First-principles data

PBE gives Sc2In2AlGaN6 [Cm] (2 + 2 superlattice) a mean distance from Al to its 4 nearest neighbours of 1.917 Å and a mean distance from Ga to its 4 nearest neighbours of 1.975 Å.